{"compound": "Ag2CuAl", "space_group": "Pmm2", "method": "SevenNet-l3i5 (machine-learned potential)", "unit cell volume (8 atoms) [Å³]": 125.6}
{"compound": "LaRh2B2C", "space_group": "I4/mmm", "method": "MACE-MPA-0 (machine-learned potential)", "conventional cell volume [Å³]": 157.2, "number of atoms in the cell": 12, "volume per atom [Å³]": 13.10}
{"compound": "MgIn2As", "space_group": "Cm", "method": "PET-OMat-S (machine-learned potential)", "unit cell volume [Å³]": 203.2, "number of formula units Z": 2}
{"compound": "D03 Fe3Ga", "space_group": "Fm-3m", "method": "SevenNet-l3i5 (machine-learned potential)", "cell volume [Å³]": 190.9, "number of formula units Z": 4}
{"compound": "ScPd2Al", "space_group": "P4/mmm", "method": "DFT-r2SCAN", "conventional cell volume (Z = 1) [Å³]": 64.20}
{"compound": "Nb2MoSi6", "space_group": "C222", "method": "PET-OMat-S (machine-learned potential)", "unit cell volume [Å³]": 258.4, "number of formula units Z": 2}
{"compound": "ZrRh3B", "space_group": "Pm-3m", "method": "DFT-r2SCAN", "unit-cell volume (5 atoms) [Å³]": 69.45}
{"compound": "Cu2CdGeTe4", "space_group": "Ama2", "method": "DFT-r2SCAN", "volume of the conventional unit cell (Z = 4) [Å³]": 927.7}
{"compound": "RbKAgP", "space_group": "P21/m", "method": "DFT (LDA)", "unit cell volume (Z = 2) [Å³]": 218.7}
{"compound": "Ca2I3Br", "space_group": "P-3m1", "method": "DFT-HSE06", "cell volume [Å³]": 215.2, "number of atoms in the cell": 6}
{"compound": "RbNb3Mo2O14", "space_group": "Imm2", "method": "DFT-HSE06", "unit cell volume [Å³]": 1121, "number of atoms in the cell": 80}
{"compound": "NiTi", "space_group": "P-3", "method": "EAM (force field)", "remark": "doubtful", "volume of the conventional unit cell [Å³]": 254.7, "number of formula units Z": 9}
{"compound": "Sc7InS5", "space_group": "Cmcm", "method": "DFT-r2SCAN", "unit cell volume [Å³]": 997.9, "number of formula units Z": 4, "volume per atom [Å³]": 19.19}
{"compound": "Zr2Ti2Zn", "space_group": "Cmmm", "method": "SOGGA", "cell volume (20 atoms) [Å³]": 364.3}
{"compound": "K2FeGe3Se8", "space_group": "P2_1", "method": "MS2", "volume of the conventional unit cell [Å³]": 1646, "number of atoms in the cell": 56}
{"compound": "Mo7Cu", "space_group": "I4/mmm", "method": "PET-OMat-S (machine-learned potential)", "unit cell volume [Å³]": 246.6, "number of formula units Z": 2, "volume per atom [Å³]": 15.41}
{"compound": "RuAsP", "space_group": "Pmn21", "method": "DFT-PBEsol", "cell volume (Z = 2) [Å³]": 92.58}
{"compound": "ilmenite-type ZnGeO3", "space_group": "R-3", "method": "DFT-PBE", "unit cell volume (hexagonal axes) [Å³]": 310.2, "number of formula units Z": 6, "volume per atom [Å³]": 10.34}
{"compound": "KDyO2", "space_group": "R-3m", "method": "DFT-HSE06", "volume of the unit cell (hexagonal axes, 12 atoms) [Å³]": 192.6}
{"compound": "osmium", "space_group": "P6_3/mmc", "method": "DFT-PBE", "unit cell volume [Å³]": 28.54, "number of atoms in the cell": 2}
{"compound": "LuGa2AlO6", "space_group": "R-3", "method": "DFT-HSE06", "cell volume (hexagonal axes) [Å³]": 322.7, "number of atoms in the cell": 30}
{"compound": "CaSnAs2O8", "space_group": "C2/m", "method": "MACE-MPA-0 (machine-learned potential)", "conventional cell volume [Å³]": 347.0, "number of formula units Z": 2}
{"compound": "CePdCd", "space_group": "P-62m", "method": "DFT-r2SCAN", "unit cell volume [Å³]": 209.3, "number of formula units Z": 3}
{"compound": "Hf2AuNi", "space_group": "Amm2", "method": "DFT-PBEsol", "volume of the unit cell [Å³]": 141.5, "number of atoms in the cell": 8}
{"compound": "B1 lead monosulfide", "method": "optB88-vdW", "cell volume [Å³]": 214.4, "number of formula units Z": 4}
{"compound": "MgSc6O3N4", "space_group": "R3", "method": "DFT-r2SCAN", "unit-cell volume (hexagonal axes, 42 atoms) [Å³]": 463.7, "volume per atom [Å³]": 11.04}
{"compound": "Ga4BSb5", "space_group": "Imm2", "method": "BLYP", "unit cell volume [Å³]": 593.2, "number of atoms in the cell": 20}
{"compound": "α-NaFeO2-type potassium bismuth disulfide", "method": "r2SCAN+rVV10", "cell volume V (hexagonal axes) [Å³]": 321.5, "number of atoms in the cell": 12}
{"compound": "FrLiMoO4", "space_group": "F-43m", "method": "r2SCAN+U", "unit cell volume [Å³]": 602.8, "number of formula units Z": 4, "volume per atom [Å³]": 21.53}
{"compound": "K2Zr2O5", "space_group": "C2/c", "method": "DFT-r2SCAN", "cell volume [Å³]": 555.1, "number of atoms in the cell": 36}
{"compound": "Cu3In2Ag", "space_group": "Amm2", "method": "PET-OMAD-S (machine-learned potential)", "conventional cell volume (12 atoms) [Å³]": 186.5}
{"compound": "RhCu", "space_group": "P3m1", "method": "SevenNet-0 (machine-learned potential)", "cell volume (Z = 2) [Å³]": 53.65}